DFT results

Formula  Symmetry  Case  Theory  Remark  Result
TiZrBr8  No. 3  lattice fixed to that of HfZrBr8  HSE06+D3  -  lowest zone-center optical phonon frequency (negative if imaginary) 20.65 cm^-1
cubic perovskite FeBaO3  -  at 3 GPa  HSE06 hybrid DFT  -  lowest zone-center optical phonon frequency (negative if imaginary) 166.2 cm^-1
SnCdAg2Te4  No. 121  -  DFT (PBEsol)  -  lowest zone-center optical phonon frequency (negative if imaginary) 28.18 cm^-1; direction-averaged lattice contribution to the thermal conductivity at room temperature 1.805 W/(m·K); κ_ph(300 K) perpendicular to the c axis 1.845 W/(m·K); lattice thermal conductivity in the c direction at room temperature 1.723 W/(m·K); isotopically pure lattice thermal conductivity κ_pure at room temperature, averaged over x, y and z 1.814 W/(m·K)
MoLuN3  No. 63  lattice fixed to that of BiMoN3  PBEsol+SOC  -  theoretical lowest direct bandgap 0.859 eV
crystalline VWC2 deposited on a-HfO2, interfacial oxygen 7 nm⁻²  -  -  r2SCAN with HSE06 band edges  a learned potential made the glass; doubtful  Schottky barrier height for holes 3.453 eV
Sc2BaO2  No. 139  -  DFT (PBEsol)  -  electronic density of states near the Fermi level (within about 0.2 eV) 0.583 states/eV per atom; G_VRH 22.35 GPa; Hill-averaged Young's modulus 56.03 GPa; elastic constant C11 98.68 GPa; elastic constant C12 12.11 GPa; elastic constant C13 22.41 GPa
potassium orthostannate (K4SnO4)  No. 2  -  r2SCAN meta-GGA  -  K_0 38 GPa
In5Ag  No. 140  at 1 GPa  HSE12  doubtful  electronic density of states near the Fermi level (within about 0.4 eV) 0.299 states/eV per atom
VSbSe3  Pnma  -  r2SCAN+rVV10  -  square root of the a-axis mean-square displacement of V at 298 K 0.099 angstrom; rms vibrational amplitude of V in the b direction at 298 K 0.081 angstrom; root-mean-square displacement of vanadium along the c axis at 298 K 0.097 angstrom; square root of the a-axis mean-square displacement of Sb at 298 K 0.131 angstrom; rms vibrational amplitude of Sb in the b direction at 298 K 0.104 angstrom; root-mean-square displacement of antimony along the c axis at 298 K 0.146 angstrom
zinc-blende ZnTe  -  H_i migration, +1 charge state  HSE06 hybrid DFT  this method missed its lab check  ΔE_m for three-dimensional migration 0.49 eV
Ga2InAuBa  No. 44  -  r2SCAN meta-GGA  metallic, and in good metals electrons carry most of the heat  electronic contribution to the thermal conductivity at room temperature (Wiedemann–Franz law) 34 W/(m·K); K/G 2.05; longitudinal sound velocity 3.47 km s⁻¹; transverse wave speed c_T 1.89 km s⁻¹; mean sound velocity v_m 2.11 km s⁻¹; Debye temperature 216 K; theoretical minimum κ_L 0.48 W/(m·K)
C9H11FN2O3  No. 2  -  r2SCAN+rVV10  -  average Bader charge of C 0.66 e; average Bader charge of H 0.09 e; average Bader charge of O -1.22 e; average Bader charge of N -1.29 e; average Bader charge of F -0.68 e
CuAu-ordered GaAlAs2  P-4m2  Al vacancy, in the growth that favours it most  r2SCAN with HSE06 band edges  further charges may be stable  defect formation energy at mid-gap 2.58 eV
Rh4MnSr2Sb3  No. 115  -  r2SCAN meta-GGA  -  magnitude of the Mn spin magnetic moment with spin-orbit coupling 3.95 Bohr magnetons
Zn2MoO4(TeO3)  P21  Tm on Te's site, in the growth that favours it most  r2SCAN with HSE06 band edges  -  formation energy E_f of the defect with charge 0 for a Fermi level at the top of the valence band 3.19 eV; formation energy E_f of the defect with charge -1 for a Fermi level at the top of the valence band 5.37 eV
CdBaPF  No. 129  -  HSE06 hybrid DFT  -  theoretical smallest direct band-gap energy E_g,dir 1.87 eV; theoretical band gap including spin-orbit coupling 1.85 eV
GaTi2Zr  No. 123  -  r2SCAN meta-GGA  -  DOS at E_F 0.57 per eV per atom
YReC2  P63/mmc  -  r2SCAN meta-GGA  -  modulus of elasticity in shear 160 GPa; modulus of elasticity in tension 398 GPa
MnLi6O4  No. 137  -  r2SCAN+U  -  formation energy -2.02 eV atom⁻¹
Lu3MgAs3Te  P4/nmm  -  r2SCAN+rVV10  -  net spin moment 0.00 Bohr magnetons per atom
AgLiF4  No. 15  -  r2SCAN meta-GGA  -  formation energy -1.89 eV atom⁻¹
Zr2N2Te  No. 164  -  r2SCAN meta-GGA  -  formation energy -1.65 eV atom⁻¹
NaInI2  R3m  -  r2SCAN+rVV10  -  absolute value of the nuclear quadrupole coupling constant of indium 45.6 MHz; highest NQR transition frequency for In 7.60 MHz
ZnHf2N  No. 166  -  r2SCAN meta-GGA  -  phonon contribution to the basal-plane electrical resistivity at room temperature 22.57 μΩ cm; phonon resistivity ρ_ph parallel to c at room temperature 34.38 μΩ cm; electron-phonon mass enhancement parameter λ 0.408; 300 K electron mean free path 6.548 nm